Calculated properties

Crystal, Space group, Functional, Result
Sc2Co3Si5, C2/c, r²SCAN, volume of the conventional unit cell (40 atoms) 542.0 Å³; volume per atom 13.55 Å³
NpCuAsO, P4/nmm, LDA, volume of the conventional unit cell (8 atoms) 115.8 Å³
Cs2Li2P2S6, C2/m, r2SCAN+rVV10, volume of the conventional unit cell (24 atoms) 644.9 Å³; volume per atom 26.87 Å³
LiH6AsO6, R3, r2SCAN+rVV10, "volume of the conventional unit cell (hexagonal axes, 42 atoms) 301.6 Å³"
Sr4As, Pm-3m, WC, volume of the conventional unit cell (Z = 1) 217.0 Å³
Mg4ZrTiFe2Rh8, I4/mmm, PBEsol, volume of the conventional unit cell (32 atoms) 461.2 Å³
MoTe2O7, P21/c, r²SCAN, volume of the conventional unit cell 600.0 Å³; number of atoms in the cell 40
WVMo2Se8, Cm, rev-vdW-DF2, volume of the conventional unit cell 484.3 Å³; number of atoms in the cell 24
BiPtI, P-3m1, r2SCAN+rVV10, volume of the conventional unit cell 172.0 Å³; number of formula units Z 2
Ca2PbBr6, P-3m1, SevenNet-0 (machine-learned potential), volume of the conventional unit cell (Z = 1) 287.0 Å³
YPtHg, P-62m, r²SCAN, volume of the conventional unit cell 193.6 Å³; number of formula units Z 3
AuGaF4, Cmmm, PBE+D3(BJ), volume of the conventional unit cell (12 atoms) 183.2 Å³; volume per atom 15.27 Å³
rutile SnO2, P42/mnm, WC, volume of the conventional unit cell (6 atoms) 75.52 Å³
rock-salt PbSe, Fm-3m, PBEsol, volume of the conventional unit cell (Z = 4) 226.9 Å³
NaAsF6, Cm, r²SCAN, volume of the conventional unit cell 250.9 Å³; number of formula units Z 2
Pt3Hg2Se2, I213, r²SCAN, volume of the conventional unit cell (28 atoms) 582.1 Å³